Calculated properties

| Formula | Space group | Method | Unit-cell volume (10 atoms) [Å³] |
|---|---|---|---|
| Ce₂Si₃ | Imm2 | r2SCAN | 237.1 |